Simulation summary

| Compound | Space group | Functional | Result |
|---|---|---|---|
| Sr2RhAg | P2_1/m | r²SCAN | second-order elastic constant C46 0.6 GPa |
| Pd8GaSi2 | C2/m | r²SCAN | second-order elastic constant C11 194 GPa; second-order elastic constant C12 143 GPa; second-order elastic constant C13 137 GPa; second-order elastic constant C22 241 GPa; second-order elastic constant C23 172 GPa; second-order elastic constant C33 202 GPa |
| Pb3Fe2(PO4)4 | P2_1/c | r2SCAN+U | second-order elastic constant C11 130 GPa; second-order elastic constant C12 63.2 GPa; second-order elastic constant C13 51.9 GPa; second-order elastic constant C22 136 GPa; second-order elastic constant C23 54.3 GPa; second-order elastic constant C33 136 GPa |
| Ni2P | Fm-3m | r²SCAN | second-order elastic constant C11 254 GPa; second-order elastic constant C12 174 GPa; second-order elastic constant C44 84.5 GPa |
| Pb3GeO5 | P2_1 | r²SCAN | second-order elastic constant C44 26.4 GPa; second-order elastic constant C55 27.7 GPa; second-order elastic constant C66 32.9 GPa; second-order elastic constant C15 2.8 GPa; second-order elastic constant C25 2.3 GPa; second-order elastic constant C35 0.2 GPa |
| RbCu2Br3 | Cmcm | r2SCAN+rVV10 | second-order elastic constant C44 12.1 GPa; second-order elastic constant C55 16.7 GPa; second-order elastic constant C66 6.8 GPa |
| ScHf4In5 | P4/mmm | r²SCAN | second-order elastic constant C11 177 GPa; second-order elastic constant C12 53.4 GPa; second-order elastic constant C13 70.1 GPa; second-order elastic constant C33 150 GPa; second-order elastic constant C44 78.1 GPa; second-order elastic constant C66 39.2 GPa |
| BaSr2Ge3O9 | P-1 | r²SCAN | second-order elastic constant C45 0.3 GPa; second-order elastic constant C46 -0.6 GPa; second-order elastic constant C56 -4.9 GPa |
| MgHg2Cd2Te5 | I-4m2 | r2SCAN+rVV10 | second-order elastic constant C11 64.3 GPa; second-order elastic constant C12 25.3 GPa; second-order elastic constant C13 36.8 GPa; second-order elastic constant C33 51.5 GPa; second-order elastic constant C44 19.3 GPa; second-order elastic constant C66 7.8 GPa |
| TiCoIrGa | F-43m | r²SCAN | second-order elastic constant C11 281 GPa; second-order elastic constant C12 174 GPa; second-order elastic constant C44 123 GPa |
| LaSiP3 | P2_1/c | r²SCAN | second-order elastic constant C44 32.1 GPa; second-order elastic constant C55 50.9 GPa; second-order elastic constant C66 40.9 GPa; second-order elastic constant C15 -2.2 GPa; second-order elastic constant C25 1.0 GPa; second-order elastic constant C35 -3.5 GPa |
| TaNb2Pd | Cmmm | r²SCAN | second-order elastic constant C44 46.0 GPa; second-order elastic constant C55 90.4 GPa; second-order elastic constant C66 75.7 GPa |
| C3H5N5O3Zn | Cc | r2SCAN+rVV10 | second-order elastic constant C46 4.2 GPa |
| C14H32N2O8P2 | P-1 | r2SCAN+rVV10 | second-order elastic constant C11 20.1 GPa; second-order elastic constant C12 9.0 GPa; second-order elastic constant C13 8.7 GPa; second-order elastic constant C22 26.9 GPa; second-order elastic constant C23 6.4 GPa; second-order elastic constant C33 15.5 GPa |
| NiCo3F8 | P1 | r2SCAN+U | second-order elastic constant C44 14.0 GPa; second-order elastic constant C55 13.8 GPa; second-order elastic constant C66 7.8 GPa; second-order elastic constant C14 5.9 GPa; second-order elastic constant C15 -0.1 GPa; second-order elastic constant C16 0.3 GPa |
| Y2Ru2Si2C | C2/m | r²SCAN | second-order elastic constant C46 -4.9 GPa |
| Y2Ag2TeSe3 | Cm | r2SCAN+rVV10 | second-order elastic constant C44 27.1 GPa; second-order elastic constant C55 30.5 GPa; second-order elastic constant C66 22.3 GPa; second-order elastic constant C15 -0.6 GPa; second-order elastic constant C25 -0.2 GPa; second-order elastic constant C35 0.1 GPa |
| Sr4Rh2Zn3 | C2/m | r²SCAN | second-order elastic constant C11 54.2 GPa; second-order elastic constant C12 29.3 GPa; second-order elastic constant C13 21.0 GPa; second-order elastic constant C22 72.8 GPa; second-order elastic constant C23 18.5 GPa; second-order elastic constant C33 47.3 GPa |
| SnSi23 | Pm-3n | r²SCAN | second-order elastic constant C11 142 GPa; second-order elastic constant C12 53.8 GPa; second-order elastic constant C44 53.3 GPa |
| V4Mn3Ru | Pmmm | r²SCAN | second-order elastic constant C44 77.8 GPa; second-order elastic constant C55 91.5 GPa; second-order elastic constant C66 90.7 GPa |
| Ca2Al2SiO7 | P21 | r²SCAN | second-order elastic constant C46 -3.2 GPa |
| Mg2PdBi | P4/mmm | r²SCAN | second-order elastic constant C11 103 GPa; second-order elastic constant C12 54.4 GPa; second-order elastic constant C13 51.0 GPa; second-order elastic constant C33 61.2 GPa; second-order elastic constant C44 7.9 GPa; second-order elastic constant C66 18.3 GPa |
| C13H20Br2O5 | P1 | r2SCAN+rVV10 | second-order elastic constant C24 1.5 GPa; second-order elastic constant C25 -1.8 GPa; second-order elastic constant C26 -2.0 GPa; second-order elastic constant C34 -3.7 GPa; second-order elastic constant C35 1.0 GPa; second-order elastic constant C36 0.9 GPa |
| SrNi2Fe(PO4)3 | Imma | r2SCAN+U | second-order elastic constant C44 51.8 GPa; second-order elastic constant C55 66.4 GPa; second-order elastic constant C66 58.6 GPa |
| Ba2Zn3In5 | Ibam | r²SCAN | second-order elastic constant C44 32.1 GPa; second-order elastic constant C55 33.9 GPa; second-order elastic constant C66 29.2 GPa |
| CaMg2Al2N4 | Cm | r²SCAN | second-order elastic constant C11 229 GPa; second-order elastic constant C12 74.5 GPa; second-order elastic constant C13 104 GPa; second-order elastic constant C22 290 GPa; second-order elastic constant C23 72.1 GPa; second-order elastic constant C33 235 GPa |
| Pr3CBr5 | P-1 | r2SCAN+rVV10 | second-order elastic constant C45 3.6 GPa; second-order elastic constant C46 -2.5 GPa; second-order elastic constant C56 0.8 GPa |
| CaGe(BO3)2 | C2/c | r²SCAN | second-order elastic constant C11 204 GPa; second-order elastic constant C12 148 GPa; second-order elastic constant C13 99.3 GPa; second-order elastic constant C22 318 GPa; second-order elastic constant C23 81.6 GPa; second-order elastic constant C33 177 GPa |
| AgGeO3 | Pmma | r2SCAN+rVV10 | second-order elastic constant C44 30.0 GPa; second-order elastic constant C55 28.9 GPa; second-order elastic constant C66 76.5 GPa |
| Mg3Ir | P6_3/mmc | r²SCAN | second-order elastic constant C11 133 GPa; second-order elastic constant C12 82.8 GPa; second-order elastic constant C13 38.2 GPa; second-order elastic constant C33 164 GPa; second-order elastic constant C44 29.0 GPa |
| chalcopyrite Ga2AsP | I-42d | r²SCAN | second-order elastic constant C11 130 GPa; second-order elastic constant C12 55.0 GPa; second-order elastic constant C13 55.2 GPa; second-order elastic constant C33 129 GPa; second-order elastic constant C44 66.8 GPa; second-order elastic constant C66 66.4 GPa |
| Ca4SiN4 | P-1 | r²SCAN | second-order elastic constant C45 -9.5 GPa; second-order elastic constant C46 5.6 GPa; second-order elastic constant C56 0.0 GPa |